First-principles data

| Compound | Symmetry | Theory | Magnetic moment per formula unit [μB] |
|---|---|---|---|
| NaSr₂CoN₃ | P2₁/m, no. 11 | r2SCAN | 0.00 |
| Ti3Mo18Re6Se32 | R3 | PBEsol | 2.00 |